According to the study of adsorption in HSE06+D4 (starting from r²SCAN's structures), 12R-Mn$_3$CeBa$_4$O$_{12}$(01$\bar{1}$2) has a H* adsorption energy ΔE$_{ads}$ (hybrid DFT, HSE06+D4) of -1.56 eV.